- KLiCdS2 (I-4m2): r2SCAN high-frequency dielectric constant ε∞ 4.11, lowest optical phonon frequency 56 cm⁻¹, wavenumber of the highest vibrational mode at the Brillouin zone center with TO–LO splitting 383 cm⁻¹, Li vibrational wavenumber (in phase with its own images) 324 cm⁻¹
- Sc2Rh3Zn (No. 164): r2SCAN ρ 8.40 g/cm³, formation energy ΔEcp relative to the most competing phases -15 meV/atom, cohesive energy 5.24 eV atom⁻¹, density of states at the Fermi level 0.23 per eV per atom